Simulation summary

Calculations on the (100) surface of RhSi3P3 [P21] (ending in Si2P over P, from the bulk band edges) with r2SCAN yield a surface electron affinity χ of 4.24 eV.
With PBEsol, we obtain for a slab model of the (11-20) surface of Cl6 Cr1 Rb1 V1 (ca. 9 Å thick, outermost chlorine exchanged for fluorine) (remark: doubtful: the cells may differ in a second way, such as a distortion that only some of them made, so their differences needn't come from the stated change) an electron affinity χ of 4.05 eV.
Calculations on the (010) surface plane of orthorhombic Ge3 Na1 P3 [Pmc2$_{1}$, #26] (NaP termination above Ge, from the bulk band edges) with r2SCAN yield a surface electron affinity χ of 3.25 eV.
With HSE06, we obtain for the (001) surface plane of monoclinic uranyl selenite [P2$_{1}$/m, #11] (Se termination above 2 O, from the bulk band edges) a surface electron affinity χ of 3.86 eV.
Calculations on the (100) surface of Gd5Ru2O12 [C2/m] (ending in 2 Gd over 2 O, from the bulk band edges) with r2SCAN yield a surface electron affinity χ of 2.18 eV.
With vdW-DF, we obtain for the (110) surface plane of antifluorite lithium sulfide (12.0 Å slab) a surface electron affinity χ of 1.66 eV.
Calculations on the (10-17) surface of smithsonite (ZnCO3) [R-3c] (ending in half a plane of ZnO2 over CO and ZnO2, from the bulk band edges) with HSE06 yield a surface electron affinity χ of 2.44 eV.
With HSE06, we obtain for the (010) surface plane of orthorhombic Be1 Hg2 Te3 [Cmc2$_{1}$, #36] (Te termination above Be, from the bulk band edges) a surface electron affinity χ of 4.13 eV.
With r2SCAN, we obtain for the (10-14) surface plane of rhombohedral ordered Hg$_{0.5}$Cd$_{0.5}$O [R-3m, #166] (O termination above HgCd, from the bulk band edges) a surface electron affinity χ of 5.66 eV.
Calculations on the (100) surface plane of monoclinic zirconium nitride fluoride [P2$_{1}$/c, #14] (F termination above Zr, from the bulk band edges) with HSE06 yield a surface electron affinity χ of 5.27 eV.
With r2SCAN+rVV10, we obtain for the (10-1) surface of InSb3S6 [P21/m] (ending in S over Sb (out of SbS) and S, from the bulk band edges) a surface electron affinity χ of 4.36 eV.
With HSE06, we obtain for the (103) surface of NbN [I41md] (ending in Nb over NbN, from the bulk band edges) a surface electron affinity χ of 3.75 eV.